{"formula": "CrVO3", "sg": "P63/mmc", "xc": "r2SCAN+U", "net magnetic moment [μB/formula unit]": 5.0}
{"formula": "Fe2PtCu8", "sg": "#12", "xc": "DFT (r2SCAN)", "remark": "another spin order may be lower", "net magnetic moment [μB/formula unit]": 6.05}
{"formula": "Hf2SbSe6", "sg": "#162", "xc": "r2SCAN+rVV10", "net magnetic moment [μB/formula unit]": 0.00}
{"formula": "NbMoSe2Te2", "sg": "P3m1", "xc": "vdW-DF", "net magnetic moment [μB/formula unit]": 0.00}
{"formula": "FeCo4Ni8", "sg": "#12", "xc": "HISS", "net magnetic moment [μB/formula unit]": 16.87}
{"formula": "Li4PdGaO6", "sg": "#5", "xc": "DFT (r2SCAN)", "net magnetic moment [μB/formula unit]": 1.00}
{"formula": "Fe3Co2Ge3", "sg": "#63", "xc": "DFT (r2SCAN)", "net magnetic moment [μB/formula unit]": 0.00}
{"formula": "Y2Th4SnSe12", "sg": "P-31m", "xc": "r2SCAN+rVV10", "net magnetic moment [μB/formula unit]": 0.00}